Computed values

Q: What does HSE06 give for B2AsBi in R3m?
A: The volume of the conventional unit cell (hexagonal axes) is 403.9 Å³ and the number of atoms in the cell is 24.

Task: estimate the r2SCAN+rVV10 result for ScIn2S4 in C2/m.
Answer: unit cell volume (Z = 4) 635.6 Å³

Task: estimate the PET-OMat-S (machine-learned potential) result for Ga2BAs3 in Imm2.
Answer: cell volume 240.9 Å³ and number of atoms in the cell 12

Task: estimate the r2SCAN result for Ta4WFe in P-3m1.
Answer: volume of the conventional unit cell 99.18 Å³ and number of atoms in the cell 6

Task: estimate the r2SCAN+rVV10 result for Th2CPo in R-3m.
Answer: unit cell volume (hexagonal axes) 306.6 Å³, number of formula units Z 3 and volume per atom 25.55 Å³

Q: What does GFN1-xTB (tight binding) give for HfPbSi4N8 in Pm?
A: The unit cell volume is 180.1 Å³ and the number of formula units Z is 1.

Q: What does r2SCAN give for CePdAs2 in P4/nmm?
A: The volume of the unit cell is 160.1 Å³, the number of atoms in the cell is 8 and the volume per atom is 20.02 Å³.

Q: What does PBEsol give for wurtzite magnesium selenide in P6_3mc?
A: The unit cell volume (4 atoms) is 104.6 Å³.